Calculated properties

Calculations on Ba8Bi3Sb2 (space group No. 65) with r2SCAN+rVV10 yield a magnetisation of 0.018 T and a spin polarisation at Fermi level of 49 %. Calculations on Sc12ZnIn3 (space group No. 123) with r²SCAN yield a magnetisation of 0.22 T and a spin polarisation at Fermi level of 74 %. Calculations on LaFe9Si4 (space group No. 140) with r²SCAN yield a magnetisation of 1.33 T and a spin polarisation at Fermi level of -5 %. Calculations on K5PoO6 (space group C2/m) with r²SCAN yield a magnetisation of 0.054 T and a spin polarisation at Fermi level of -100 %.